HSE12s+SOC predicts that tetragonal W3Cu2 (space group I4/mmm) has a computed band gap of 0.0 eV.